DFT results

| compound | symmetry | theory | result |
|---|---|---|---|
| lithium metathioborate (LiBS₂) | R3m | DFT (PBEsol) | unit-cell volume (hexagonal axes, 12 atoms) 180.4 Å³ |
| Cs2NbF6 | C2/m | r2SCAN meta-GGA | unit-cell volume 346.3 Å³; number of formula units Z 2 |
| LaRhGe₃ | I4mm | PET-OMAD-S (machine-learned potential) | unit-cell volume (10 atoms) 192.8 Å³ |
| FrRb2TaO4 | I-42m | HISS | unit-cell volume (Z = 2) 382.4 Å³ |
| CaHfH₆ | R3̄m | DFT (PBE) | unit-cell volume (hexagonal axes) 183.2 Å³; number of formula units Z 3; volume per atom 7.634 Å³ |
| Li₃Sc₃Ag₃AlGa₂ | Imm2 | r2SCAN meta-GGA | unit-cell volume (24 atoms) 398.1 Å³ |
| Pb₂ZnO₂Br₂ | C2/m | vdW-DF3-opt2 | unit-cell volume 300.8 Å³; number of atoms in the cell 14; volume per atom 21.49 Å³ |
| CsHf₆Ta₆Ge₃C₆Cl₆ | P6̄2m | r2SCAN meta-GGA | unit-cell volume 515.8 Å³; number of atoms in the cell 28 |
| Pd₃IrGeSi₃ | R3 | r2SCAN meta-GGA | unit-cell volume (hexagonal axes, Z = 3) 341.2 Å³ |
| FeRu₂ | Cmcm | r2SCAN meta-GGA | unit-cell volume 155.5 Å³; number of atoms in the cell 12; volume per atom 12.96 Å³ |
| GaVO4 | Cmcm | r2SCAN+rVV10 | unit-cell volume 271.2 Å³; number of atoms in the cell 24; volume per atom 11.30 Å³ |
| tricalcium silicate (Ca₃SiO₅) | P4/ncc | r2SCAN meta-GGA | unit-cell volume (Z = 4) 475.9 Å³; volume per atom 13.22 Å³ |
| YSc₃Zn₄ | P4/mmm | SevenNet-0 (machine-learned potential) | unit-cell volume (8 atoms) 159.3 Å³ |
| InSnSb | Pnma | r2SCAN+rVV10 | unit-cell volume (12 atoms) 330.7 Å³ |
| HfSnS₄ | I4̄ | DFT (PBE) | unit-cell volume (Z = 2) 377.5 Å³ |
| AuAg₄ | I4/m | SevenNet-l3i5 (machine-learned potential) | unit-cell volume 181.1 Å³; number of atoms in the cell 10; volume per atom 18.11 Å³ |